Simulation summary

HISS predicts that tetragonal Ta3W2Rh [P4/mmm] has an atomic volume of 16 Å³/atom.
r2SCAN predicts that orthorhombic CrFe5Ir6 [Immm] has a B0 of 249 GPa.
r2SCAN predicts that Os2HfSi [Fm-3m] has a B0 of 273 GPa.
PBEsol predicts that orthorhombic SrBaMgPAs [Cmc21] (remark: doubtful) has a static dielectric constant ε0 of 16.
PBEsol+DMFT predicts that orthorhombic Ti2Ga [Immm] has a max. long-lived d moment (PM state) of 0.128 μB, a largest instantaneous d-shell moment m_inst of 1.652 μB and a mass enhancement factor of 1.182.
HSE06 + spin-orbit coupling predicts that positive charge carriers (holes) in monoclinic BaBOF3 [P21/c] (remark: The holes are so heavy that they may hop rather than move in bands, which the calculation assumes) has a Seebeck coefficient S at T = 300 K and doping concentration 1e+18 cm⁻³ of 726 μV/K, a Seebeck coefficient S at T = 300 K and doping concentration 1e+19 cm⁻³ of 527 μV/K, a Seebeck coefficient S at T = 300 K and doping concentration 1e+20 cm⁻³ of 329 μV/K and a Seebeck coefficient S at T = 300 K and doping concentration 1e+21 cm⁻³ of 135 μV/K.
r2SCAN predicts that CaAs2P [P-1] has a B/G of 1.80, a longitudinal wave velocity of 4.53 km/s, a sound velocity vT (shear mode) of 2.56 km/s, a mean acoustic wave velocity of 2.85 km/s, a characteristic Debye temperature Θ of 300 K and an amorphous limit of the lattice thermal conductivity of 0.67 W/(m·K).
r2SCAN predicts that monoclinic TlHfS2Cl [P21/m] (uniaxial strain ε = +3% along [010]) has a longest S–neighbour distance in the first coordination sphere of 2.629 angstrom and an average Poisson strain of -0.785 %.
r2SCAN gives NaPHSe3 [C2/m] an energy above the convex hull of 42 meV atom⁻¹, an atomisation energy per atom of 2.81 eV atom⁻¹ and a calculated density of 3.50 g/cm3.
r2SCAN predicts that tetragonal ScZn12(101) [I4/mmm] (top layer half a layer of Zn, then Zn and 4 Zn and, on the other side, top layer half a layer of Zn, then ScZn4) has an average surface formation energy of 1.07 J/m2 and a mean tensile surface stress averaged over in-plane directions of 1.1 N/m.
r²SCAN+U predicts that monoclinic NaMn3V4O12 [C2/m] has a volume dependence of the magnetic moment, ∂ln m/∂ln V of 0.31 and a modulus of hydrostatic compression of 215 GPa.
r²SCAN+rVV10 with dielectric-dependent hybrid r²SCAN band edges gives the cubic GaN(100)/SiC(100) (F-43m) heterojunction, coincidence cell 2 (remark: this method missed its lab check) a conduction band offset (GaN relative to SiC) of 0.41 eV. In the lab, the interface of SiC with GaN shows a conduction band offset of 0.62 eV (in size, on 6H-SiC, type-II).
r²SCAN + spin-orbit coupling gives trigonal HfZr2Se6 [P-3m1] (remark: The undoped crystal's own electrons and holes change the coefficient by 10 μV/K or more up to 10¹⁸ per cm³ at 600 K and up to 10¹⁹ at 900 K, and the second set's often at heavier doping and lower temperature too. Those values hang on the gap, and on giving electrons and holes the same relaxation time. r2SCAN usually makes a gap too narrow. HSE06 gives these bands a gap of 0.82 eV) an undoped conductivity σ along lattice vector a divided by scattering time τ at 300 K of 0.00023 ×10¹⁸ per Ω m s, an undoped conductivity σ along lattice vector a divided by scattering time τ at 600 K of 0.092 ×10¹⁸ per Ω m s and an undoped conductivity σ along lattice vector a divided by scattering time τ at 900 K of 0.89 ×10¹⁸ per Ω m s.
HSE06 + spin-orbit coupling predicts that positive charge carriers (holes) in triclinic Li2C6H4O8S2·2H2O [P-1] (remark: The holes are so heavy that they may hop rather than move in bands, which the calculation assumes) has a Seebeck coefficient S at T = 600 K and doping concentration 1e+18 cm⁻³ of 760 μV/K, a Seebeck coefficient S at T = 600 K and doping concentration 1e+19 cm⁻³ of 562 μV/K, a Seebeck coefficient S at T = 600 K and doping concentration 1e+20 cm⁻³ of 363 μV/K and a Seebeck coefficient S at T = 600 K and doping concentration 1e+21 cm⁻³ of 156 μV/K.
r²SCAN+rVV10 shifted to the HSE06 gap predicts that monoclinic Ge4SiSe6 [Cc] has a refractive index for 589 nm light polarised parallel to the b-axis of 3.52, a refractive index at 589 nm at 62° to the c axis of 3.54 and a n(589 nm) at 27° from the a axis of 4.52.
r²SCAN+U and HSE06 predicts that monoclinic Y2VO5 [C2/c] has a static dielectric constant ε0 of 15.
HSE06 gives AlVO3 [R-3] a computed smallest direct band-gap energy Eg,dir of 3.20 eV, a calculated density of 4.51 g/cm3 and a decomposition energy (negative if stable) of 21 meV atom⁻¹.
r²SCAN + spin-orbit coupling predicts that sillenite Bi12GeO20 has a valence-band spin splitting Δv of 2 meV and a conduction band spin-splitting energy of 180 meV.
r²SCAN+rVV10 with HSE06 band edges predicts that N_Se in antifluorite Na2Se has a spectral width of the emission at T = 300 K (h⁺ capture, initial q = -1) of 0.43 eV.
r²SCAN+rVV10 predicts that triclinic Fr2Cl13 [P-1] has a g(EF) of 0.079 per eV per atom.
r2SCAN gives orthorhombic MnScInS4 [Imma] (absolute temperature 300 K) a lattice heat conductivity of 5.4 W/(m·K), an isotopically pure κph of 5.4 W/(m·K), a lattice thermal conductivity κL for 100 nm grains of 2.6 W/(m·K), a lattice thermal diffusivity of 3.1 mm²/s, a ρc_v of 1.74 MJ/(m³ K) and a mode-heat-capacity-weighted average anharmonic linewidth as a percentage of frequency of 2.4.
HSE06 gives AgCrSnS4 [Imma] a computed smallest direct band-gap energy Eg,dir of 1.39 eV and a computed band gap including spin-orbit coupling of 1.38 eV.
r²SCAN+U predicts that the (100) surface of NaUO3 [Pnma] (ending in 2 O over NaO, from the bulk band edges) has a surface ionization potential of 5.0 eV.
r²SCAN+U gives tetragonal ZnMn2F6 [P42/mnm] a Mn quadrupolar coupling constant CQ (absolute value) of 20.7 MHz and a highest zero-field quadrupole resonance frequency of the Mn nuclei of 6.21 MHz.
r2SCAN predicts that monoclinic CaZnP [C2/m] (absolute temperature 600 K) has a phonon frequency below which 50% of the heat is carried for a grain size of 100 nm of 69 cm-1 and a phonon frequency below which 90% of the heat is carried for a grain size of 100 nm of 189 cm-1.
DD-RSH-CAM predicts that KSrAs [P4/nmm] has an energy at which optical absorption first reaches 10 per micrometre of 2.642 eV, a reflectance at 589 nm of 21.60 %, a refractive index at a wavelength of 589 nm of 2.736, a k (589 nm) of 0.026, a refractive index at a wavelength of 193 nm of 1.028 and a k (193 nm) of 1.350.
HSE06 gives Cu2SiTe3 [Cc] a computed smallest direct band-gap energy Eg,dir of 1.00 eV.
HSE06 gives monoclinic Ba3Ge4P6 [P21/m] a computed bandgap of 1.1 eV.
r2SCAN gives tetragonal Ti10GaSb5 [I422] a volume dependence of the magnetic moment, ∂ln m/∂ln V of 5.70 and a modulus of hydrostatic compression of 123 GPa.
MACE-MPA-0 (machine-learned potential) gives Ni5Sn [R32] an atomic volume of 12 Å³/atom.
r²SCAN + spin-orbit coupling predicts that tetragonal MgGeP2 [P-4m2] (remark: The undoped crystal's own electrons and holes change the coefficient by 10 μV/K or more up to 10¹⁸ per cm³ at 600 K and up to 10¹⁹ at 900 K, and the second set's often at heavier doping and lower temperature too. Those values, of which some even have their sign reversed, hang on the gap, and on giving electrons and holes the same relaxation time. r2SCAN usually makes a gap too narrow. HSE06 gives these bands a gap of 1.01 eV) has an intrinsic Seebeck coefficient along the a axis at 300 K of -380 μV/K, an intrinsic Seebeck coefficient along the a axis at 600 K of -169 μV/K, an intrinsic Seebeck coefficient along the a axis at 900 K of -112 μV/K, a c-axis Seebeck coefficient αc (undoped, T = 300 K) of -712 μV/K, a c-axis Seebeck coefficient αc (undoped, T = 600 K) of -408 μV/K and a c-axis Seebeck coefficient αc (undoped, T = 900 K) of -305 μV/K.
r2SCAN gives cubic SrMoO3 [Pm-3m] a B0 of 191 GPa.